Computed values

| formula | space group | functional | hole mass (along c) [m_e] | hole mass (along b) [m_e] | hole mass (along a) [m_e] |
|---|---|---|---|---|---|
| orthorhombic LaYTe<sub>3</sub> | Cmcm | r2SCAN+rVV10 | 0.24 | 0.78 | 0.93 |